Simulation summary

α-gallium oxide, gallium vacancy
functional: r²SCAN with HSE06 band edges
zero-phonon line for electron capture in charge state -2: 2.21 eV
Franck–Condon relaxation energy on electron trapping by the -2 charge state: 1.21 eV
mean phonon energy of the q → q − 1 electron-capture transition with q = -2: 60 meV
lower bound on the HR factor for electron capture at charge -2: 20.3
classical ΔE_b for nonradiative electron capture at charge -2: 0.21 eV
luminescence band maximum for radiative capture of an electron by the defect with charge -2: 1.00 eV

K3B6O10Br [No. 160], silicon-on-boron substitution, crystallographic site 9b, atomic coordinates (0.25, 0.75, 0.34)
functional: r²SCAN with HSE06 band edges
0–0 transition energy for hole capture starting from charge state -1: 4.87 eV
Franck-Condon shift d_FC for capture of a hole by a center of charge -1: 2.04 eV
mean energy of the phonons coupled to hole capture by a centre of charge -1: 98 meV
lower bound on the Huang–Rhys factor S for hole capture in charge state -1: 20.8
classical hole capture barrier (q = -1): 0.98 eV
luminescence band maximum for radiative capture of a hole by the defect with charge -1: 2.83 eV

norsethite barium magnesium carbonate [No. 167], barium vacancy
functional: r²SCAN with HSE06 band edges
remark: further charges may be stable
zero-phonon line for electron capture in charge state -1: 4.15 eV
Franck–Condon relaxation energy on electron trapping by the -1 charge state: 1.45 eV
mean phonon energy of the q → q − 1 electron-capture transition with q = -1: 87 meV
classical ΔE_b for nonradiative electron capture at charge -1: 1.26 eV
luminescence band maximum for radiative capture of an electron by the defect with charge -1: 2.70 eV
emission bandwidth at 300 K for electron capture by a center of charge -1: 0.87 eV

Ba3S4I2 [No. 15], selenium-on-iodine substitution
functional: r²SCAN+rVV10 with HSE06 band edges
zero-phonon line for electron capture in charge state 0: 2.40 eV
Franck–Condon relaxation energy on electron trapping by the 0 charge state: 0.57 eV
mean phonon energy of the q → q − 1 electron-capture transition with q = 0: 16 meV
lower bound on the HR factor for electron capture at charge 0: 36.5
classical ΔE_b for nonradiative electron capture at charge 0: 1.48 eV
luminescence band maximum for radiative capture of an electron by the defect with charge 0: 1.83 eV

Cd3O2S [No. 9], oxygen self-interstitial
functional: r²SCAN with HSE06 band edges
0–0 transition energy for hole capture starting from charge state 0: 0.67 eV
Franck-Condon shift d_FC for capture of a hole by a center of charge 0: 0.38 eV
mean energy of the phonons coupled to hole capture by a centre of charge 0: 34 meV
classical hole capture barrier (q = 0): 0.06 eV

BaSnS3 [No. 62], barium-on-tin antisite
functional: r²SCAN+rVV10 with HSE06 band edges
remark: further charges may be stable
0–0 transition energy for hole capture starting from charge state -2: 1.00 eV
Franck-Condon shift d_FC for capture of a hole by a center of charge -2: 0.33 eV
mean energy of the phonons coupled to hole capture by a centre of charge -2: 17 meV
lower bound on the Huang–Rhys factor S for hole capture in charge state -2: 19.6
classical hole capture barrier (q = -2): 0.35 eV
luminescence band maximum for radiative capture of a hole by the defect with charge -2: 0.68 eV

ordered In0.5Al0.5As [No. 160], iron-on-indium substitution
functional: r²SCAN+rVV10 with HSE06 band edges
0–0 transition energy for hole capture starting from charge state -1: 0.82 eV
Franck-Condon shift d_FC for capture of a hole by a center of charge -1: 0.07 eV
luminescence band maximum for radiative capture of a hole by the defect with charge -1: 0.75 eV
emission FWHM at 300 K for hole capture in charge state -1: 0.14 eV

Cu2GaAlSe2S2 [C2], N on Se's site
functional: r²SCAN with HSE06 band edges
remark: further charges may be stable
zero-phonon line for electron capture in charge state 0: 1.72 eV
Franck–Condon relaxation energy on electron trapping by the 0 charge state: 0.13 eV
luminescence band maximum for radiative capture of an electron by the defect with charge 0: 1.59 eV
emission bandwidth at 300 K for electron capture by a center of charge 0: 0.19 eV

Sr3Ge2B6O16 [No. 2], oxygen vacancy, 2i site at (0.33, 0.93, 0.2)
functional: r²SCAN with HSE06 band edges
remark: further charges may be stable
0–0 transition energy for hole capture starting from charge state 0: 3.74 eV
Franck-Condon shift d_FC for capture of a hole by a center of charge 0: 2.63 eV
mean energy of the phonons coupled to hole capture by a centre of charge 0: 81 meV
classical hole capture barrier (q = 0): 0.12 eV

Ge(SeO3)2 [No. 205], chlorine-on-oxygen substitution
functional: r²SCAN with HSE06 band edges
0–0 transition energy for hole capture starting from charge state 0: 2.86 eV
Franck-Condon shift d_FC for capture of a hole by a center of charge 0: 1.21 eV
mean energy of the phonons coupled to hole capture by a centre of charge 0: 48 meV
lower bound on the Huang–Rhys factor S for hole capture in charge state 0: 25.1
classical hole capture barrier (q = 0): 0.56 eV
luminescence band maximum for radiative capture of a hole by the defect with charge 0: 1.65 eV

BaSi7N10 [No. 7], oxygen-on-nitrogen substitution, position 2a, x/a = 0.22, y/b = 0.16, z/c = 0.34
functional: r²SCAN with HSE06 band edges
0–0 transition energy for hole capture starting from charge state -1: 4.15 eV
Franck-Condon shift d_FC for capture of a hole by a center of charge -1: 1.65 eV
mean energy of the phonons coupled to hole capture by a centre of charge -1: 61 meV
lower bound on the Huang–Rhys factor S for hole capture in charge state -1: 27.1
classical hole capture barrier (q = -1): 0.95 eV
luminescence band maximum for radiative capture of a hole by the defect with charge -1: 2.50 eV

monoclinic zinc metasilicate pyroxene, phosphorus-on-silicon substitution
functional: r²SCAN with HSE06 band edges
0–0 transition energy for hole capture starting from charge state 0: 5.20 eV
Franck-Condon shift d_FC for capture of a hole by a center of charge 0: 1.45 eV
mean energy of the phonons coupled to hole capture by a centre of charge 0: 57 meV
lower bound on the Huang–Rhys factor S for hole capture in charge state 0: 25.5
classical hole capture barrier (q = 0): 2.42 eV
luminescence band maximum for radiative capture of a hole by the defect with charge 0: 3.75 eV